Calculated properties

trigonal TbAl2Si2 (space group P-3m1, #164) by DFT-r2SCAN (remark: metallic, and in good metals electrons carry most of the heat) => electronic thermal conductivity by Wiedemann Franz at 300 K 48 W/(m K), bulk over shear modulus 1.80, longitudinal sound speed 5.74 km/s, transverse sound speed 3.24 km/s, mean sound speed 3.61 km/s, Debye temperature 396 K, minimum lattice thermal conductivity 0.92 W/(m K)
tetragonal CaNi2Si2 (space group I4/mmm, #139) by DFT-r2SCAN (remark: metallic, and in good metals electrons carry most of the heat) => electronic thermal conductivity by Wiedemann Franz at 300 K 56 W/(m K), bulk over shear modulus 1.82, longitudinal sound speed 6.49 km/s, transverse sound speed 3.66 km/s, mean sound speed 4.07 km/s, Debye temperature 490 K, minimum lattice thermal conductivity 1.3 W/(m K)